Simulation summary

We ran r2SCAN+U on the (001) surface plane of MgV4O10 [P-1] (terminated by O over V, from the bulk band edges) and found that its surface electron affinity is 6.8 eV. When InAlMoO6 [P42nm] is calculated with DFT (r2SCAN), the electron density of states mass is 1.3 m_e, the effective density of conduction states at 300 K is 3.7e+19 per cm³, the distance to the next conduction band is 0.69 eV, the hole mass is 1.9 m_e, the hole density of states mass is 1.8 m_e and the effective density of valence states at 300 K is 6.2e+19 per cm³. We ran DFT (r2SCAN) on the (111) surface plane of Mn4Fe3Al [Fmmm] and found that its surface energy is 1.9 J/m2. We ran DFT (r2SCAN) on Na2PSeS2 [C2/m] and found that its field gradient Vzz (P) is -0.41 ×10²¹ V/m², its field gradient's asymmetry (P) is 0.62, its field gradient Vzz (Se) is 48.7 ×10²¹ V/m², its field gradient's asymmetry (Se) is 0.09, its field gradient Vzz (S) is 19.5 ×10²¹ V/m² and its field gradient's asymmetry (S) is 0.15. When PdSe2Br6 [P-1] is calculated with r2SCAN+D3(BJ), the lattice constant a is 4.593 Å, the lattice constant b is 7.124 Å, the lattice constant c is 8.900 Å, the density is 4.471 g/cm³ and the mean distance to the nearest neighbour is 2.375 Å. When La3Au3Bi4 [I-43d] is calculated with MACE-MPA-0 (machine-learned potential), the volume is 29 Å³/atom. We ran DFT (r2SCAN) on filled skutterudite SrRu4P12 and found that its shear modulus is 101 GPa, its Young's modulus is 253 GPa, its Poisson ratio is 0.25, its density is 5.42 g/cm³, its hydrostatic bulk modulus is 166 GPa and its universal anisotropy index is 0.04. When Tl3MnV2F9 [P-3m1] is calculated with r2SCAN+U, the site moments (Mn) is 4.27 μB. We ran DFT (r2SCAN) on Sr2Si2O5(OH)2·H2O [Fdd2] and found that its distance to the next valence band is 0.00 eV. When Zr4AlN3 [Pm-3m] is calculated with DFT (r2SCAN), the formation energy is -1.0 eV/atom. When Hf2FeRh [P4/mmm] is calculated with DFT-PBEsol, the lowest optical phonon at the zone centre (negative if imaginary) is 81.25 cm⁻¹. We ran r2SCAN+rVV10 on CsTlY2S4 [P-6m2] (at 600 K) and found that its lattice thermal conductivity (a) is 1.6 W/(m K), its lattice thermal conductivity (b) is 1.6 W/(m K) and its lattice thermal conductivity (c) is 0.70 W/(m K). We ran r2SCAN with spin–orbit coupling on Ba4Au2AsP [P2/m] and found that its r2SCAN gap with the coupling is 0.67 eV. We ran DFT (r2SCAN) on CaTi(PO4)2 [C2/m] (remark: without LO-TO splitting) and found that its highest zone-center phonon is 1209 cm-1. When K2Cu2GeS4 [P2/c] is calculated with DFT (r2SCAN), the energy above hull is 8 meV/atom, the cohesive energy is 3.62 eV/atom and the density is 3.49 g/cm³. When Na2U3S8 [C2/m] is calculated with r2SCAN+rVV10, the mean Bader basin volume (Na) is 10.4 Å³, the mean Bader basin volume (U) is 18.9 Å³ and the mean Bader basin volume (S) is 34.1 Å³. We ran DFT (r2SCAN) on CaLaRh2In4 [Amm2] and found that its states at the Fermi level is 0.40 per eV per atom. We ran DFT (r2SCAN) on Sr2Sb2O7 weberite and found that its volume is 14 Å³/atom. We ran r2SCAN+rVV10 on Sr4BiSbO [I4mm] and found that its isochoric specific heat at 298 K is 0.240 J/(g K). When VFe5S8 [Pm] (under 20 GPa pressure) is calculated with mBEEF, the density of states within about 0.4 eV of the Fermi level is 0.453 states/eV per atom. When a nitrogen atom occupying an oxygen lattice site (N_O) in Sr3SbBO3 [P63/mmc] is calculated with r2SCAN, against HSE06's band edges, the dopant acceptor level above the valence-band top is 0.87 eV and the defect's deepest level, from the nearer band edge is 0.87 eV. We ran r2SCAN with spin–orbit coupling on holes in AgBiMo4O14 [I4] (remark: The holes are so heavy that they may hop rather than move in bands, which the calculation assumes) and found that its highest power factor over relaxation time (300 K) is 0.56 ×10¹⁰ W/(m K² s), its highest power factor over relaxation time (600 K) is 0.32 ×10¹⁰ W/(m K² s) and its highest power factor over relaxation time (900 K) is 0.30 ×10¹⁰ W/(m K² s). We ran DFT (LDA) on FeAl5 [P-62m] (collinear AFM, moments changing sign from one (10-10) plane to the next) (remark: doubtful: it includes the strain energy of another functional's geometry) and found that its energy relative to the ferromagnetic start is -0.57 meV per Fe atom. We ran DFT (r2SCAN) on HfZrTiN2 [Cm] and found that its volume is 13 Å³/atom.